DFT results

Within DFT-r2SCAN, Sc3Zn3O (#227) is found to have a CIE 1976 lightness of 75, an a* of 5, a CIE b* of 7 and a chroma in the CIE L*a*b* colour space of 9. HfSe3 on HfSe2 was studied in r2SCAN+rVV10, where its interface binding energy equals 15.09 meV/Å^2, its interface spacing equals 3.503 Å and its interfacial dipole equals -0.063 eV. Within DFT-r2SCAN, a (0001)-oriented surface of LaZnSn (#194) is found to have an E_surf of 1.2 J/m^2. Within r2SCAN+U, KCoAsO4 (#148) is found to have a distance to the convex hull of 0.0 meV/atom and a mass density of 3.73 g/cm^3. Nb2Ta5 (#166) was studied in PBEsol+DMFT, where its largest paramagnetic-state d-shell local moment at long times equals 0.138 μB, its largest instantaneous d-shell moment m_inst equals 1.736 μB and its quasi-particle mass in units of the bare band mass equals 1.035. Mg2Rh (#139) was studied in the learned potential PET-MAD, at DFT's structures, where its E_f (MLIP) equals -0.433 eV/atom. Electrons as charge carriers in Nd2O2(O2) (#12) was studied in r2SCAN with spin–orbit coupling, where its peak thermoelectric power factor per relaxation time at 300 K for a thermopower magnitude of 100 μV/K or more equals 14 ×10¹⁰ W/(m K² s). GdNiGa3Ge (#139) was studied in DFT-r2SCAN, where its atomic volume equals 17 Å³ per atom. DyH2 (111) on top of GaSb (110) was studied in r2SCAN+rVV10 (remark: this method failed a lab check: work of separation), where its interface separation energy equals 1.10 J/m^2. Within r2SCAN+rVV10 with HSE06 band edges, interstitial Al in Cs3Al2Sb3 (P21/m) is found to have a luminescence band width at 300 K for capture of a hole by the defect with charge 0 of 0.28 eV. Rb2K2Ag2AsP (P1) (P1 order with 67% unlike pairs) was studied in MACE-MPA-0 (machine-learned potential), where its formation enthalpy equals -0.4 eV/atom. Within DFT-r2SCAN, RhAuSn4 (Pbam) is found to have a density of states at the Fermi level with spin-orbit coupling of 0.30 per eV per atom. Within DFT-HSE06, Fr2PaF6 (#164) is found to have a calculated direct band gap of 3.09 eV. ZnSbF5 (Cc) was studied in DFT-r2SCAN, where its principal component of the electric field gradient at the zinc site equals 3.94 ×10²¹ V/m², its electric field gradient asymmetry η at the zinc nucleus equals 0.98, its Zn quadrupolar coupling constant CQ (absolute value) equals 11.6 MHz, its highest nuclear quadrupole resonance frequency of zinc equals 3.08 MHz, its principal component of the electric field gradient at the antimony site equals -26.3 ×10²¹ V/m² and its electric field gradient asymmetry η at the antimony nucleus equals 0.13. Within DFT-HSE06, a random substitutional alloy of (BixCr1−x)2S3 (x = 0.9585) (#1) (remark: The cell didn't keep the structure that is given, since its atoms moved up to 1.2 Å from their sites, so its values are those of a distorted form) is found to have a calculated band gap of 1.9 eV. Within r2SCAN+rVV10 with HSE06 band edges, the V8N (100)/LaAsTe (001) contact (remark: this method failed a lab check: a barrier's change between two metals on one substrate) is found to have an n-type Schottky barrier of -0.21 eV and a p-type Schottky barrier of 0.66 eV.